First-principles data

Crystal	Symmetry	Method	Result
Au8 Ca1 Cu4	I4/mmm, no. 139	DFT (r2SCAN)	Vzz(Ca) 0.62 ×10²¹ V/m²; η of the EFG at Ca 0.00; magnitude of the Ca quadrupole coupling constant 0.614 MHz; highest ν_NQR(Ca) 0.132 MHz; Vzz(Cu) 2.55 ×10²¹ V/m²; η of the EFG at Cu 0.69
Ta5Ga2Sn	I4/mcm	DFT (r2SCAN)	Vzz(Ga) 4.45 ×10²¹ V/m²; η of the EFG at Ga 0.59; magnitude of the Ga quadrupole coupling constant 18.4 MHz; highest ν_NQR(Ga) 9.72 MHz; Vzz(Sn) 5.58 ×10²¹ V/m²; η of the EFG at Sn 0.00
Pt3 Sc2 Sr1	P4/mmm, no. 123	DFT (r2SCAN)	Vzz(Sr) -8.38 ×10²¹ V/m²; η of the EFG at Sr 0.00; magnitude of the Sr quadrupole coupling constant 61.8 MHz; highest ν_NQR(Sr) 10.3 MHz; Vzz(Sc) 1.15 ×10²¹ V/m²; η of the EFG at Sc 0.00
BaBi2Nb2O9	I4/mmm	DFT (r2SCAN)	Vzz(Ba) 3.61 ×10²¹ V/m²; η of the EFG at Ba 0.00; magnitude of the Ba quadrupole coupling constant 20.6 MHz; highest ν_NQR(Ba) 10.3 MHz; Vzz(Bi) -18.5 ×10²¹ V/m²; η of the EFG at Bi 0.00